Calculated properties

When triclinic Mn(H$_2$PO$_4$)$_2$·4H$_2$O (P$\bar{1}$) is calculated with r2SCAN+U+rVV10, the bulk over shear modulus is 2.55, the longitudinal sound speed is 4.78 km/s, the transverse sound speed is 2.42 km/s, the mean sound speed is 2.72 km/s, the Debye temperature is 391 K and the minimum lattice thermal conductivity is 1.3 W/(m K).
We ran WC on palladium on the iron site (PdFe) in rhombohedral BiFeO$_3$ (1 in every 6 substituted) and found that its net spin moment of the cell is 4 μB and its largest spin moment on one atom is 3.475 μB.
We ran DFT-PBEsol on cubic Sr$_2$Sn (Fm$\bar{3}$m) and found that its hole mass (harmonic mean over directions) is 0.443 m_e, its shear modulus (Hill average) is 16.26 GPa, its Young's modulus (Hill average) is 40.60 GPa, its elastic constant C11 is 54.97 GPa and its elastic constant C12 is 12.85 GPa.
We ran r2SCAN+rVV10 on tetragonal Tl$_2$ZnSe$_4$ (I$\bar{4}$) and found that its energy above hull is 45 meV/atom, its cohesive energy is 2.86 eV/atom, its density is 6.80 g/cm³ and its formation energy with spin-orbit coupling is -0.400 eV/atom.